Calculated properties

Q: What does r²SCAN give for AuNi₂Sc₃ [P4/mmm]?
A: The 3d-projected local density of states at the Fermi level per eV per scandium atom is 0.63, the 3d-projected local density of states at the Fermi level per eV per nickel atom is 0.49 and the 5d-projected local density of states at the Fermi level per eV per gold atom is 0.090.

Task: estimate the r²SCAN result for Ir₂Rh₉Cr [P4/mmm].
Answer: 3d-projected local density of states at the Fermi level per eV per chromium atom 0.88, 4d-projected local density of states at the Fermi level per eV per rhodium atom 0.97 and 5d-projected local density of states at the Fermi level per eV per iridium atom 1.11

Q: What does r²SCAN give for Au₃PtBa₂ [Pmm2]?
A: The 5d-projected local density of states at the Fermi level per eV per barium atom is 0.33, the 5d-projected local density of states at the Fermi level per eV per platinum atom is 0.29 and the 5d-projected local density of states at the Fermi level per eV per gold atom is 0.074.

Task: estimate the r²SCAN result for Zn₇Au₂Pd [P3m1].
Answer: 4d-projected local density of states at the Fermi level per eV per palladium atom 0.14, 5d-projected local density of states at the Fermi level per eV per gold atom 0.063 and 3d-projected local density of states at the Fermi level per eV per zinc atom 0.006